At the B3LYP level, neutral Zn on the Cu site in kapellasite (H₆Cu₃ZnO₆Cl₂) (calculated in a cell of 36 atoms) (remark: doubtful) shows a computed widest gap in the density of states around EF of 3.475 eV.